## orthorhombic Hf₂ZrCrN₄ (space group No. 47)
DFT (PBEsol) results
cell volume (Z = 1): 87.24 Å³

## rhombohedral CdCl₂ (space group No. 166)
optB88-vdW results
cell volume (hexagonal axes): 227.2 Å³
number of atoms in the cell: 9

## TiMoN2 (space group P4/mmm)
PET-OMAD-S (machine-learned potential) results
cell volume V: 38.28 Å³
number of formula units Z: 1

## tetragonal VWN (space group No. 129)
DFT (PBEsol) results
conventional cell volume: 65.25 Å³
number of atoms in the cell: 6
volume per atom: 10.88 Å³

## tetragonal SrAuAl₂Ge (space group No. 107)
PET-MAD-S 1.6 (machine-learned potential) results
cell volume V: 209.6 Å³
number of formula units Z: 2
volume per atom: 20.96 Å³

## rhombohedral KBrCl₂ (space group No. 166)
vdW-DF-cx results
cell volume (hexagonal axes): 345.4 Å³
number of atoms in the cell: 12

## 4H-SiC
WC results
volume of the conventional unit cell: 83.03 Å³
number of formula units Z: 4

## cubic ScRh₃ (space group No. 221)
DFT-LDA results
volume of the unit cell: 56.63 Å³
number of formula units Z: 1